First-principles data

compound, space group, case, functional, remark, result
La8P4Se3, "C2/m, no. 12", -, r²SCAN+rVV10, -, DOS at the Fermi level 0.53 per eV per atom
ZnTl2I4, "P21, no. 4", -, r²SCAN+rVV10, -, shear modulus 5.6 GPa; Young modulus 14.9 GPa; ν 0.34; density 6.02 g/cm^3; bulk modulus B 15.3 GPa; AU 3.2
V6HfP4, "P-6m2, no. 187", -, r2SCAN meta-GGA, "metallic, and in good metals electrons carry most of the heat", B/G 2.12; speed of longitudinal sound waves 6.66 km/s; sound velocity vT (shear mode) 3.58 km/s; Debye velocity 4.00 km/s; Debye temperature 500 K; amorphous limit of the lattice thermal conductivity 1.4 W m⁻¹ K⁻¹
TiICl2, "Amm2, no. 38", -, r²SCAN+U+rVV10 shifted to the HSE06 gap, -, "calculated absorption onset energy minus bandgap 0.05 eV; direct absorption onset at α = 10 μm⁻¹ 2.94 eV; α_direct at λ = 589 nm 0.00 per μm; ideal solar cell efficiency η (thickness L = 0.5 μm, direct absorption) 11.9 %"
BiIn2Te3, Immm, -, r²SCAN+rVV10, -, stiffness coefficient c44 11.4 GPa; stiffness coefficient c55 41.1 GPa; stiffness coefficient c66 10.4 GPa
Y2NiSn3, Cm, -, r2SCAN meta-GGA, -, stiffness coefficient c11 130 GPa; stiffness coefficient c12 63.3 GPa; stiffness coefficient c13 37.8 GPa; stiffness coefficient c22 128 GPa; stiffness coefficient c23 61.2 GPa; stiffness coefficient c33 124 GPa
Al5ScB2N8, "P3m1, no. 156", -, HSE06 hybrid DFT, -, calculated VBM–CBM gap 3.45 eV
Ru(10-11) on top of ScAlN2(110) [wurtzite (10-10)], -, -, r²SCAN+rVV10, -, closest atomic contact across the interface 2.01 Å; dipole potential step across the interface 1.88 eV
AuPtW, "P4/nmm, no. 129", -, HISS, -, lowest optical phonon frequency at Γ (imaginary shown as negative) 36.31 cm-1
ULi4S4, "C2/m, no. 12", -, r²SCAN shifted to the HSE06 gap, -, calculated absorption onset energy minus bandgap 0.51 eV; direct absorption onset at α = 10 μm⁻¹ 3.17 eV; α_direct at λ = 589 nm 0.00 per μm
C54 titanium disilicide, "Fddd, no. 70", dilute solid solution of chromium, r2SCAN meta-GGA, it replaces Ti, dissolution enthalpy under solute-saturated conditions 0.51 eV; solute misfit volume -7.0 Å³ per solute atom; solute magnetic moment 1.0 Bohr magnetons
TaTi5N6, "C2/m, no. 12", -, r2SCAN meta-GGA, -, Bader partial charge averaged over Ti sites 1.80 e; Bader partial charge averaged over Ta sites 2.15 e; Bader partial charge averaged over N sites -1.86 e